| Compound | Symmetry | Method | Remark | Result |
|---|---|---|---|---|
| BaLaFeNbO6 | I-4 | MS2 | doubtful | conventional cell volume 250.5 Å³; number of formula units Z 2 |
| PdRhSrBaB2N2 | No. 115 | r2SCAN | - | conventional cell volume 244.8 Å³; number of atoms in the cell 16 |
| fergusonite YNbO4 | C2/c | r2SCAN | - | conventional cell volume (24 atoms) 295.4 Å³; volume per atom 12.31 Å³ |
| AuCs2BrCl6 | No. 12 | r²SCAN+rVV10 | - | conventional cell volume 651.2 Å³; number of formula units Z 2; volume per atom 32.56 Å³ |
| InBSb2 | No. 156 | MACE-MPA-0 (machine-learned potential) | - | conventional cell volume 105.1 Å³; number of formula units Z 1; volume per atom 26.28 Å³ |
| Zn3As2O8 | No. 14 | r2SCAN | - | conventional cell volume 344.0 Å³; number of formula units Z 2 |
| CdYGe | No. 194 | PBE | - | conventional cell volume (6 atoms) 135.4 Å³ |
| KSrBi | F-43m | vdW-DF2 | - | conventional cell volume (12 atoms) 567.9 Å³; volume per atom 47.32 Å³ |